| Crystal | Symmetry | Functional | Remark | Result |
|---|---|---|---|---|
| Li2CaGeSe4 | I-42m | HSE06 hybrid DFT | - | volume of the unit cell (16 atoms) 368.0 Å³; volume per atom 23.00 Å³ |
| Na3LiNp2S6 | C2/m | r2SCAN meta-GGA | - | unit cell volume (24 atoms) 539.0 Å³ |
| SiC | R-3m | MACE-MPA-0 (machine-learned potential) | - | volume of the conventional unit cell (hexagonal axes) 132.1 Å³; number of formula units Z 6 |
| CdO | F-43m | CHGNet 0.3.0 (machine-learned potential) | - | cell volume (Z = 4) 137.1 Å³ |
| AsPS3 | C2 | r2SCAN+D4 | - | unit cell volume 478.4 Å³; number of atoms in the cell 20 |
| WNbO4 | P-421m | AM05 | - | volume of the unit cell 138.3 Å³; number of formula units Z 2; volume per atom 11.53 Å³ |
| Al3P2As | P3m1 | PBE+D3(BJ) | - | volume of the unit cell (6 atoms) 126.5 Å³ |
| Ni5CuAl4 | P4/mmm | r2SCAN meta-GGA | - | conventional cell volume 115.4 Å³; number of atoms in the cell 10 |
| Mn2GeSe5 | P3m1 | r2SCAN+rVV10 | - | volume of the unit cell (Z = 1) 171.1 Å³; volume per atom 21.39 Å³ |
| NaCl-type SrSe | - | HSEsol | - | conventional cell volume (8 atoms) 238.8 Å³ |
| SrInO2(NO2) | P-1 | r2SCAN meta-GGA | - | unit cell volume (28 atoms) 387.2 Å³ |
| CoNiP6 | C2/m | r2SCAN meta-GGA | - | volume of the conventional unit cell (Z = 4) 464.0 Å³ |
| W2Ni | I4/mcm | HSE06 hybrid DFT | - | unit cell volume (12 atoms) 167.0 Å³ |
| PdP2F12 | P-1 | rev-vdW-DF2 | - | unit cell volume (15 atoms) 189.5 Å³; volume per atom 12.63 Å³ |
| Pt2InSe3 | P-3m1 | r2SCAN meta-GGA | - | cell volume V (12 atoms) 260.3 Å³ |
| rhombohedral perovskite LaGaO3 | - | GGA-PBEsol | - | volume of the conventional unit cell (hexagonal axes) 351.1 Å³; number of atoms in the cell 30 |
| AuMoN | P4/nmm | r2SCAN meta-GGA | - | unit cell volume 83.40 Å³; number of atoms in the cell 6 |
| defect chalcopyrite ZnGa2Se4 | I-4 | rVV10 | - | unit cell volume 350.8 Å³; number of atoms in the cell 14 |
| InFe2Co9N3 | P-3m1 | GGA-PBEsol | - | cell volume (Z = 1) 154.3 Å³ |
| IrTaO4 | P2/c | GGA-PBEsol | - | unit-cell volume 131.9 Å³; number of atoms in the cell 12 |
| Nb8Cu2AlIn | P422 | MACE-MPA-0 (machine-learned potential) | - | volume of the conventional unit cell (12 atoms) 210.4 Å³ |
| PbCaSn2O6 | P4/mmm | GGA-PBEsol | - | volume of the conventional unit cell 132.8 Å³; number of formula units Z 1 |
| HfZrIr6B | F-43m | mBEEF | - | unit cell volume (Z = 4) 506.2 Å³ |
| KBiSnCl6 | P42nm | r2SCAN+rVV10 | - | cell volume 581.9 Å³; number of formula units Z 2; volume per atom 32.33 Å³ |
| HfTaCoNi | Amm2 | rev-vdW-DF2 | - | volume of the conventional unit cell (8 atoms) 119.6 Å³ |
| Li2Sr2UTe5 | C2/m | r2SCAN+rVV10 | - | volume of the conventional unit cell 629.4 Å³; number of formula units Z 2; volume per atom 31.47 Å³ |
| MgPtF6 | R-3 | r2SCAN meta-GGA | - | cell volume V (hexagonal axes, Z = 3) 294.0 Å³; volume per atom 12.25 Å³ |
| rutile-type CrO2 | - | optB88-vdW | - | volume of the unit cell (Z = 2) 57.30 Å³; volume per atom 9.550 Å³ |
| Ta2SiGe | Pmc21 | PET-OMat-S (machine-learned potential) | - | conventional cell volume (8 atoms) 129.1 Å³ |
| PdNiCl6 | R-3 | PBE0 | not the ground state | unit cell volume (hexagonal axes) 498.2 Å³; number of atoms in the cell 24; volume per atom 20.76 Å³ |
| IrSi3As3 | Cm | r2SCAN+rVV10 | - | volume of the unit cell (14 atoms) 257.6 Å³ |
| In3AlSb4 | I-42m | r2SCAN meta-GGA | - | volume of the conventional unit cell 538.0 Å³; number of atoms in the cell 16; volume per atom 33.63 Å³ |